When Al8GeO14 [Pmc2_1] is calculated with G₀W₀@r2SCAN, the computed Eg^QP (G₀W₀) is 5.51 eV.